Calculations on PdRhSb₂Sr (No. 129) with r²SCAN (remark: metallic, and in good metals electrons carry most of the heat) yield a longitudinal sound velocity of 3.90 km/s and a minimum lattice thermal conductivity of 0.50 W/(m K).